formula; symmetry; method; remark; result
TiAl (101) on an Al-terminated Ti2AlC (0001) substrate; -; r2SCAN+rVV10; -; "work of separation 3.05 J/m²; work of adhesion (at most twice the metal's surface energy) 3.05 J/m²; contact angle 60.8 degrees; spacing 2.35 Å"
SrUO2N; I4/mcm, no. 140; r2SCAN shifted to the HSE06 gap; -; "refractive index at 589 nm (across c) 2.10; refractive index at 589 nm (along c) 2.51"
amorphous C-H-Si (28 at.% H and 21 at.% Si, balance C, ρ = 2.037 g/cm³); -; r2SCAN+rVV10; a learned potential made the glass; "Young's modulus 122.829 GPa; mean coordination 3.598; mean bond length 1.766 Å; formation energy 0.206 eV/atom; pressure -0.452 GPa"
La2Ag3Al5; P-4m2; r²SCAN; -; states at the Fermi level 0.54 per eV per atom